Calculations on CoTeBr (#160) with r2SCAN+rVV10 yield a cell volume (hexagonal axes, Z = 3) of 210.1 Å³ and a volume per atom of 23.34 Å³. With r²SCAN, we obtain for AgNbS2 (#194) a cell volume (8 atoms) of 152.9 Å³. Calculations on CsSn (#63) with PBEsol yield a cell volume (Z = 4) of 380.5 Å³. With PET-OMAD-S (machine-learned potential), we obtain for PbCdSTe (#160) a cell volume (hexagonal axes) of 383.1 Å³, a number of atoms in the cell of 12 and a volume per atom of 31.93 Å³. With r²SCAN, we obtain for KV3O8 (P21/m) a cell volume (24 atoms) of 319.9 Å³. Calculations on MgY3N (Pm-3m) with LDA yield a cell volume of 108.3 Å³ and a number of atoms in the cell of 5. Calculations on Co2Al5 (C2/m) with LDA yield a cell volume (14 atoms) of 184.7 Å³ and a volume per atom of 13.19 Å³. Calculations on Ti3Au2N2 (#164) with r²SCAN yield a cell volume of 90.02 Å³ and a number of formula units Z of 1. Calculations on K2Cd2W2Te4I3Cl3 (#146) with r2SCAN+rVV10 yield a cell volume (hexagonal axes, 96 atoms) of 2920 Å³. Calculations on Ca3SiO (Imma) with PBEsol yield a cell volume of 406.7 Å³ and a number of formula units Z of 4. With LDA, we obtain for MnFe (#221) a cell volume of 20.60 Å³ and a number of formula units Z of 1. With GAM, we obtain for MgZn4SSe4 (#119) a cell volume of 489.6 Å³ and a number of formula units Z of 2.